DFT results

Within r2SCAN+rVV10, C8H12CdN6O4S2 (space group P21/c) is found to have a mean electron effective mass of 3.80 m_e.